Simulation summary

rubidium copper zinc fluoride (Rb3Cu2ZnF9) (space group C2)
functional: r²SCAN+U
cell volume (30 atoms): 418.2 Å³

W2Ta2Se6TeS (space group Cm)
functional: BEEF-vdW
cell volume: 561.1 Å³
number of atoms in the cell: 24

NbMoPt4Si6 (space group Pm)
functional: DFT (PBE)
cell volume: 182.8 Å³
number of formula units Z: 1

Mn2TiZrSr4O12 (space group I4/mmm)
functional: DFT-LDA
remark: not the ground state
cell volume: 463.9 Å³
number of formula units Z: 2

lead mercury sulfide (PbHgS2) (space group R3m)
functional: PBE+D3(BJ)
cell volume (hexagonal axes): 280.1 Å³
number of atoms in the cell: 12

intermetallic PtCu (space group P-6m2)
functional: DFT (PBE)
cell volume (2 atoms): 28.11 Å³

CV2 (space group P-3m1)
functional: OFR2
cell volume: 32.06 Å³
number of atoms in the cell: 3
volume per atom: 10.69 Å³

HfWO4 (space group Pc)
functional: DFT-LDA
cell volume (12 atoms): 126.5 Å³

NbCoSi (space group P-62m)
functional: SevenNet-0 (machine-learned potential)
remark: doubtful: it relaxed to a cell whose proportions differ from the given one's by over 8%
cell volume: 122.3 Å³
number of formula units Z: 3
volume per atom: 13.59 Å³

vanadium nickel phosphide (V6NiP) (space group P3)
functional: DFT (r2SCAN)
cell volume: 296.4 Å³
number of atoms in the cell: 24
volume per atom: 12.35 Å³

zirconium chloride (ZrCl4) (space group P2/c)
functional: PET-OMat-S+D3(BJ) (machine-learned potential)
cell volume (10 atoms): 276.6 Å³

cesium silver telluride (CsAg2Te3) (space group P21/m)
functional: r²SCAN+rVV10
cell volume (12 atoms): 404.2 Å³

intermetallic Mg3W5Ag2 (space group Imma)
functional: DFT (r2SCAN)
cell volume (Z = 8): 1348 Å³

Ru3Rh2Pt (space group P3m1)
functional: mBEEF
cell volume: 81.41 Å³
number of atoms in the cell: 6
volume per atom: 13.57 Å³

intermetallic Y11Mg2Ni6 (space group Cm)
functional: DFT (r2SCAN)
cell volume: 917.3 Å³
number of formula units Z: 2
volume per atom: 24.14 Å³

Mg4La3Sb5O21 (space group C2)
functional: DFT (r2SCAN)
cell volume (Z = 4): 1668 Å³

AlGaIn4AsP5 (space group Cm)
functional: DFT (PBE)
cell volume: 598.4 Å³
number of formula units Z: 2

indium gallium antimonide (InGa2Sb3) (space group Imm2)
functional: DFT (PBEsol)
cell volume: 365.9 Å³
number of atoms in the cell: 12

intermetallic MgAu2PbSn2 (space group R3m)
functional: DFT (PBEsol)
cell volume (hexagonal axes, 18 atoms): 436.8 Å³
volume per atom: 24.27 Å³

Ag2CaSiSe2S2 (space group C2)
functional: DFT (PBEsol)
cell volume (16 atoms): 349.8 Å³

ZnMoSi2N4Cl2 (space group Pc)
functional: hybrid DFT (HSE06)
cell volume (Z = 4): 684.8 Å³
volume per atom: 17.12 Å³

SiSSe (space group P3m1)
functional: PBE+D3(BJ)
cell volume: 57.97 Å³
number of formula units Z: 1
volume per atom: 19.32 Å³

Sr3P2As4Cl4 (space group P3m1)
functional: optB88-vdW
cell volume: 340.9 Å³
number of atoms in the cell: 13

GeSiN2O (space group Cc)
functional: SevenNet-l3i5 (machine-learned potential)
cell volume (Z = 4): 262.3 Å³
volume per atom: 13.11 Å³

epsilon-TaN (space group P-62m)
functional: DFT (PBEsol)
cell volume (6 atoms): 67.27 Å³

HfNbGe2O8 (space group I-4m2)
functional: DFT-LDA
cell volume: 273.1 Å³
number of formula units Z: 2

body-centered cubic Au
functional: EAM (force field)
cell volume (2 atoms): 34.51 Å³
volume per atom: 17.25 Å³

gallium rhodium oxide (Ga4Rh2O9) (space group P-3c1)
functional: DFT (r2SCAN)
cell volume (Z = 2): 300.9 Å³
volume per atom: 10.03 Å³

MoFe2Pt3 (space group P4/mmm)
functional: DFT (r2SCAN)
cell volume (Z = 1): 86.04 Å³

PaTcTe6SO16(SO4)3 (space group P1)
functional: r²SCAN+rVV10
cell volume (40 atoms): 562.0 Å³
volume per atom: 14.05 Å³

iron nickel silicide (Fe3NiSi4) (space group R3)
functional: DFT (PBEsol)
cell volume (hexagonal axes): 258.7 Å³
number of formula units Z: 3

iron cobalt boride (Fe2CoB2) (space group P4/mbm)
functional: DFT (r2SCAN)
cell volume (10 atoms): 86.40 Å³
volume per atom: 8.640 Å³